Simulation summary

| formula | space group | system | theory | remark | work function [eV] |
|---|---|---|---|---|---|
| hexagonal intermetallic Y3Mg3AgAu2(10-10) | P-62m, No. 189 | outermost layer Mg, subsurface YMgAg | r2SCAN meta-GGA | - | 3.45 |
| tetragonal yttrium magnesium germanide (Y2MgGe2) | P4/mbm, No. 127 | (001) surface plane, outermost layer MgGe2, subsurface 2 Y | r2SCAN meta-GGA | - | 4.27 |
| GeGa2Se4 | - | two-dimensional (2D) nanosheet | r2SCAN+rVV10 | doubtful | 5.33 |
| CsRb2I2 | P-3m1 | (01-13) surface | r2SCAN+rVV10 | - | 1.93 |